DFT results

glassy C:H (24 at.% H, density 2.646 g/cm³) / r2SCAN+rVV10 (remark: a learned potential made the glass; the glass is under strong stress) / vibrational entropy (300 K): 0.443 k_B per atom / E_ZPE: 212 meV atom⁻¹